- Ba3Rh2Zn4 [No. 12]: DFT (r2SCAN) formation energy -0.3 eV per atom
- MoAlSi [No. 153]: DFT (r2SCAN) shear modulus 132 GPa, Young's modulus 322 GPa, Poisson ratio 0.22, density 5.90 g/cm³, hydrostatic bulk modulus 189 GPa, universal anisotropy index 0.18
- Cs3Ag2Cl [No. 123]: TASK hole mass (harmonic mean over directions) 0.364 m_e
- Y6C3TeS2 [No. 12]: hybrid DFT (HSE06) theoretical least direct gap 0.42 eV, theoretical band gap with spin-orbit coupling 0.10 eV, theoretical least direct gap with spin-orbit coupling 0.38 eV
- Co3Ag2Ni3 [No. 156]: DFT (PBEsol) lowest optical phonon at the zone centre (negative if imaginary) 38.95 cm⁻¹
- Sr4Zn2GaSi5 [P-6m2]: DFT (r2SCAN) states at the Fermi level 0.33 per eV per atom
- Cd3ZnS2Te2 (11-20) [No. 156], 8.5 Å film: N12-SX theoretical smallest direct gap 2.478 eV
- BaSrAgBi [No. 216], at 2 GPa: BLYP (remark: without LO-TO splitting) highest zone-center phonon frequency 95 cm⁻¹